DFT results

| Crystal | Symmetry | System | Method | Remark | Result |
|---|---|---|---|---|---|
| NaSrRuO₄ | I4mm | - | DFT-r2SCAN | - | splitting between the top valence band and the next same-spin band 0.00 eV |
| V₅Ru₂Ir | I4/mmm | - | DFT-r2SCAN | - | Vzz at the Ru nucleus -0.48 ×10²¹ V/m²; (Vxx − Vyy)/Vzz at the Ru site 0.00; magnitude of the Ru quadrupole coupling constant 5.33 MHz; highest-frequency Ru NQR line 1.60 MHz |
| LaRh2P | Cmcm | - | DFT-r2SCAN | metallic, and in good metals electrons carry most of the heat | bulk-to-shear modulus ratio 2.56; longitudinal sound velocity vL 5.04 km/s; vt 2.56 km/s; average elastic wave velocity vm 2.86 km/s; ΘD 324 K; minimum lattice thermal conductivity κ_min 0.81 W m-1 K-1 |
| ReCO₄N₃H₆ | P1̄ | - | r2SCAN+rVV10 | - | enthalpy of formation -0.86 eV/atom |
| RbAgHfTe₃ | P2₁/m | - | DFT-HSE06 | - | calculated Eg 0.83 eV |
| V5Ru | Cmmm | - | DFT-HSE06 | - | calculated Eg 0.00 eV |
| PtGeSe4 | C2/m | electrons | HSE06 + spin-orbit coupling | - | Seebeck coefficient S at T = 300 K and doping concentration 1e+18 cm⁻³ -545 μV/K; Seebeck coefficient S at T = 300 K and doping concentration 1e+19 cm⁻³ -349 μV/K; Seebeck coefficient S at T = 300 K and doping concentration 1e+20 cm⁻³ -173 μV/K; Seebeck coefficient S at T = 300 K and doping concentration 1e+21 cm⁻³ -80 μV/K |
| Zn₄As₂Se | Cmcm | - | r2SCAN shifted to the HSE06 gap | - | calculated onset–gap separation (E_onset − E_gap) 0.31 eV; energy at which direct absorption first reaches 10 per micrometre 2.20 eV; α_direct at λ = 589 nm 7.7 per μm; η_max of an ideal 0.5 μm thick solar cell (direct transitions only) 26.3 % |
| PtAs2 | Pa-3 | at 600 K | DFT-r2SCAN | - | cutoff frequency for 50% of the phonon heat transport in 100 nm grains 82 cm^-1; cutoff frequency for 90% of the phonon heat transport in 100 nm grains 155 cm^-1 |
| HfMoSn₄ | I4/mcm | - | DFT-r2SCAN | - | ⟨V_Bader⟩(Hf) 16.4 Å3; ⟨V_Bader⟩(Mo) 18.6 Å3; ⟨V_Bader⟩(Sn) 25.2 Å3 |
| P-4m2 InGaP2(112) [zincblende (110)] on P-4m2 InGaAs2(112) [zincblende (110)], fit 2 | - | - | r2SCAN+rVV10 with dielectric-dependent hybrid r2SCAN band edges | not checked against measurements | hole barrier from the film into the substrate -0.51 eV; electron barrier from the substrate into the film 0.80 eV |
| RaTiF₆ | R3̄m | - | DFT-r2SCAN | - | average electron effective mass 5.24 m₀ |